{"compound": "NiAuF6", "space_group": "P-1, #2", "method": "r2SCAN+U", "remark": "the magnetic order is undecided", "total spin moment [μB per formula unit]": 0.00}
{"compound": "Hf2Mn3Ge", "space_group": "P63/mmc", "method": "r²SCAN", "total spin moment per formula unit [μB]": 0.00}